DFT results

We ran PET-MAD-S 1.6 (machine-learned potential) on trigonal Cu2P2Y [P-3m1] and found that its compression modulus is 101 GPa.

We ran r²SCAN on tetragonal K4O10P2U [P42/nmc] and found that its compression modulus is 54 GPa.

We ran GGA-PBEsol on YN [P63/mmc] and found that its compression modulus is 138 GPa.

When apatite calcium fluoride phosphate is calculated with GGA-PBE, the compression modulus is 80 GPa. In experiments on it, the bulk modulus is 94 GPa (apatite, powder, natural mineral, isotropic compact, extrapolated from high pressure to full density, ultrasonic wave propagation).

We ran r2SCAN+U on orthorhombic LiMnO9P3 [P212121] and found that its compression modulus is 79 GPa.

When monoclinic Ag4BaSe6Sr3 [Cm] is calculated with SevenNet-0 (machine-learned potential), the compression modulus is 39 GPa.

We ran MACE-MPA-0 (machine-learned potential) on monoclinic CoNiPdPt [P2/m] and found that its compression modulus is 201 GPa.

We ran GGA-PBEsol on tetragonal Hf2InMo [P4/mmm] and found that its compression modulus is 135 GPa.

When hexagonal CrHf6Si2 [P-62m] is calculated with r²SCAN, the compression modulus is 123 GPa.

We ran r²SCAN on tetragonal Hf2LaPd9 [P4/mmm] and found that its compression modulus is 161 GPa.

When orthorhombic Al2GaP3 [C2221] is calculated with GGA-PBEsol, the compression modulus is 86 GPa.

We ran r2SCAN+rVV10 on monoclinic Ag2CdSe3SiTe [Cm] and found that its compression modulus is 48 GPa.